DFT results

Task: estimate the HSE result for Al2PtTa4Nb [Pm, no. 6].
Answer: volume of the unit cell 134.2 Å³ and number of formula units Z 1

Q: What does DFT-LDA give for SnPb5Se6 [P-31m]?
A: The cell volume is 332.2 Å³ and the number of atoms in the cell is 12.

Task: estimate the GGA-PBE result for AlGaY2N4 [P3m1, no. 156].
Answer: cell volume V 118.5 Å³ and number of atoms in the cell 8

Task: estimate the r²SCAN+U+rVV10 result for SnMnAg2Cl6 [R-3, no. 148].
Answer: unit cell volume (hexagonal axes, Z = 3) 745.5 Å³

Q: What does AM05 give for Al3InP4 [P3m1, no. 156]?
A: The cell volume is 173.4 Å³ and the number of formula units Z is 1.

Task: estimate the r²SCAN result for Zr2Li2O3 [R-3m, no. 166].
Answer: unit cell volume (hexagonal axes, 21 atoms) 213.8 Å³

Task: estimate the r²SCAN result for Pd4Pt2B [Fddd].
Answer: unit-cell volume 790.7 Å³ and number of formula units Z 8

Q: What does r²SCAN give for Al4SbAs3 [Pmm2, no. 25]?
A: The volume of the unit cell is 195.2 Å³ and the number of formula units Z is 1.

Q: What does AM05 give for Ni2W [P6/mmm, no. 191]?
A: The unit cell volume is 35.93 Å³ and the number of formula units Z is 1.

Q: What does r²SCAN give for Al4GaSb2As3 [I-4m2, no. 119]?
A: The unit cell volume is 505.6 Å³ and the number of formula units Z is 2.

Task: estimate the r²SCAN result for Al2Cd17Si6O32 [P-1, no. 2].
Answer: volume of the conventional unit cell (Z = 1) 753.5 Å³

Task: estimate the GGA-PBEsol result for Ba3Hf2O7 [I4/mmm].
Answer: unit cell volume 373.1 Å³ and number of atoms in the cell 24

Task: estimate the GGA-PBEsol result for Zn3Cu2 [R-3m, no. 166].
Answer: unit cell volume (hexagonal axes, 15 atoms) 188.8 Å³ and volume per atom 12.58 Å³

Task: estimate the r²SCAN result for CrAsP [C2/m].
Answer: conventional cell volume (12 atoms) 169.2 Å³

Q: What does r²SCAN+D4 give for C8H8S3 [P1, no. 1]?
A: The unit cell volume (Z = 1) is 231.2 Å³ and the volume per atom is 12.17 Å³.

Task: estimate the r²SCAN result for Cr4CoCdS8 [F-43m, no. 216].
Answer: cell volume 1031 Å³ and number of formula units Z 4